Computed values

r2SCAN run on FePt6Ga [P4/mmm, tetragonal] finished: bulk modulus B = 244 GPa
r2SCAN run on MoN9 [I4/m], (210) surface finished: work function Φ = 4.15 eV
r²SCAN+rVV10 run on BaAg2Bi2 [I4/mmm, tetragonal] finished: optical reflectivity R at 450 nm = 47 %, optical reflectivity R at 550 nm = 46 %, optical reflectivity R at 633 nm = 45 %, optical reflectivity R at 650 nm = 46 %
r²SCAN+rVV10 run on MgTe [P63/mmc] finished: bulk modulus B = 52 GPa
r²SCAN+rVV10 run on LiLa2Te4 [P2_1/m, monoclinic] finished: resistivity × MFP, worst axis = 512 ×10⁻¹⁶ Ω m²
r2SCAN run on CaYPd6 [P4/mmm, tetragonal] finished: real part of the dielectric function at 633 nm = 6.0, imaginary relative permittivity (2nk) at 633 nm = 14
PET-OMat-S (machine-learned potential) run on PuRh3 [Pm-3m, cubic], under biaxial strain of +3.6% in the (111) plane (remark: without LO-TO splitting) finished: highest-frequency Γ mode without LO–TO splitting = 166 cm^-1
SevenNet-l3i5+D3(BJ) (machine-learned potential) run on MgAl2SnAs4 [I-42m, tetragonal] finished: formation energy = -0.35 eV/atom